Simulation summary

Crystal; Symmetry; System; Theory; Remark; Result
Tl3PrSm2Se6; C2/m, #12; -; r2SCAN+rVV10; 4f levels left out; "convex hull distance ΔE_hull 1 meV atom⁻¹; density 7.05 g cm⁻³; E_form (SOC) -1.556 eV/atom"
La2Ir2CuSi3; Amm2, #38; -; r2SCAN meta-GGA; -; "450 nm reflectance 40 %; 550 nm reflectance 46 %; 633 nm reflectance 48 %; 650 nm reflectance 47 %"
P-4m2 HgCdTe2(001) [zincblende (100)] on Fm-3m BaSe(100); -; -; r2SCAN+rVV10; -; "work of separation W_sep 0.45 J/m²; shortest interatomic distance across the interface 2.86 Å; interfacial dipole 0.97 eV"
BaNi2(PO4)2; R-3, #148; -; GW (G0W0 from r2SCAN); -; "Z_VBM 0.73; Z_CBM 0.69"
Sr2PtZn3Sn4; P-4m2, #115; -; r2SCAN meta-GGA; -; atomic volume 24.0 A^3/atom
CrMnB4; Immm; -; r2SCAN meta-GGA; -; "mean atoms-in-molecules (AIM) basin volume for Cr 8.3 Å^3; mean atoms-in-molecules (AIM) basin volume for Mn 8.4 Å^3; mean atoms-in-molecules (AIM) basin volume for B 7.7 Å^3"
TlV5S8; Cm, #8; -; r2SCAN shifted to the HSE06 gap; -; "static refractive index n(0) 3.43; optical dielectric constant 11.8; refractive index at a wavelength of 589 nm 3.38; birefringence Δn at long wavelengths 0.276; optical birefringence at 589 nm 0.661; E_onset (direct absorption, α = 1/μm) 1.48 eV"
VCoPd; C2/m; -; r2SCAN meta-GGA; -; "3d-projected local density of states at the Fermi level per eV per vanadium atom 0.81; 3d-projected local density of states at the Fermi level per eV per cobalt atom 0.40; 4d-projected local density of states at the Fermi level per eV per palladium atom 0.18"
PtAu5Zn6; Immm, #71; -; r2SCAN meta-GGA; -; worst-axis resistivity scaling figure of merit ρ0 × λ 10.4 ×10⁻¹⁶ Ω m²
Ho3GaS6; Cmc21, #36; -; r2SCAN meta-GGA; -; "root mean square displacement (RMSD) of S along the crystallographic a axis at 298 K 0.088 Å; u_rms(S) along b at 298 K 0.091 Å; rms vibrational amplitude of sulfur in the c direction at 298 K 0.089 Å"
Ti6GaC; R-3, #148; (11-20) face, 3.9 Å thick film; DFT-LDA; -; N(E) within ~0.2 eV of EF 1.282 states/eV per atom
CaZn3Ga; I4mm, #107; -; GGA-PBEsol; -; atomic volume 18.3 A^3/atom
Sc6CS3; P21/c, #14; -; r2SCAN meta-GGA; -; "EFG tensor eigenvalue Vzz for C 0.81 ×10²¹ V/m²; ηQ(C) 0.37"
SrY2Ir2; I4/mmm, #139; -; r2SCAN meta-GGA; -; "mean atoms-in-molecules (AIM) basin volume for Sr 20.8 Å^3; mean atoms-in-molecules (AIM) basin volume for Y 17.1 Å^3; mean atoms-in-molecules (AIM) basin volume for Ir 36.8 Å^3"
MgPb2S2Se; P-3m1, #164; (11-20) face, 8.1 Å thick film; HISS; -; surface electron affinity 3.01 eV
Mg3Pd2AuGa3; P-62m; -; r2SCAN meta-GGA; -; "⟨q_Bader⟩(Mg) 1.60 e; ⟨q_Bader⟩(Pd) -1.56 e; ⟨q_Bader⟩(Au) -1.43 e; ⟨q_Bader⟩(Ga) -0.08 e"
LaFeSiH; Pnma, #62; -; r2SCAN meta-GGA; -; "shear modulus μ 45 GPa; Young's modulus 113 GPa"
Zr2Sb; I4/mmm; (001) surface, ending in Zr over Sb; r2SCAN meta-GGA; -; direction-averaged surface stress (tensile positive) -2.4 N/m
RbNa2TmF6; R3, #146; point defect O_F, Wyckoff position 9b at (0.01, 0.34, 0.13); r2SCAN with HSE06 band edges; -; "number of unpaired spins in charge state +2 1; number of unpaired spins in charge state +1 0.00; number of unpaired spins in charge state 0 1; number of unpaired spins in charge state -1 0.00"
Ba4RhAg2; C2/m; -; r2SCAN meta-GGA; -; "interband contribution to ε2 at 0.5 eV 36; interband contribution to ε2 at 0.75 eV 23; interband contribution to ε2 at 1 eV 21; interband contribution to ε2 at 1.25 eV 20; interband contribution to ε2 at 1.5 eV 18; interband contribution to ε2 at 2 eV 13"
Mg4CdS5; I-4m2; N on S's site, site 4f at 0 0.5 0.65; HSE06 hybrid DFT; -; "acceptor ionization energy (0/-1) 1.06 eV; (0/-1) defect level below the bottom of the conduction band 2.68 eV"
Ca8CuZn2; Cm, #8; -; r2SCAN meta-GGA; -; formation energy from the elements -0.03 eV/atom
Au5GaSn; P4/mmm, #123; -; r2SCAN meta-GGA; -; DOS at the Fermi level 0.35 per eV per atom
Ce2ReC2; Pnma; -; r2SCAN meta-GGA; -; "⟨q_Bader⟩(Ce) 1.47 e; ⟨q_Bader⟩(Re) 0.19 e; ⟨q_Bader⟩(C) -1.56 e"
RbK3Np2Se6; C2/m; -; r2SCAN+rVV10; -; "convex hull distance ΔE_hull 46 meV atom⁻¹; cohesive energy per atom 4.05 eV/atom; density 5.06 g cm⁻³; E_form (SOC) -1.575 eV/atom"
WSTe/platinum disulfide vdW heterojunction; -; -; HSE06 with r2SCAN's spin-orbit shift; unreliable, as it has next to no gap; "theoretical Eg(PtS2) 2.62 eV; theoretical Eg(WSTe) 1.65 eV"
Pd5GaAs; P4/mmm, #123; -; r2SCAN meta-GGA; -; "per-atom electron population of the occupied Pd(4d) states 9.2; mean energy of the filled palladium 4d states measured from the Fermi level -3.18 eV; per-atom electron population of the occupied Ga(4s) states 1.2; mean energy of the filled gallium 4s states measured from the Fermi level -6.74 eV; per-atom electron population of the occupied Ga(4p) states 2.0; mean energy of the filled gallium 4p states measured from the Fermi level -4.00 eV"
Cu2Al2Te3S; C2, #5; -; r2SCAN+rVV10; -; electron effective mass m* 0.26 m_0
CrAl2; Pnma, #62; -; r2SCAN meta-GGA; -; "CIELAB lightness L* 80; a* (CIELAB colour) 2; CIELAB b* 3; metric chroma C*ab 4"
Cs3Tl2NpCl9; P-3m1, #164; -; r2SCAN+U; -; "closest Np–Cl contact distance 2.61 Å; closest Tl–Cl contact distance 2.94 Å; closest Cs–Cl contact distance 3.55 Å"
LiPdGa; P-3m1, #164; -; r2SCAN meta-GGA; -; "closest Pd–Ga contact distance 2.58 Å; closest Li–Li contact distance 2.59 Å"
In5AlP6; Pm, #6; constrained to the In5AlAs6 lattice; r2SCAN meta-GGA; -; theoretical lowest direct bandgap 0.762 eV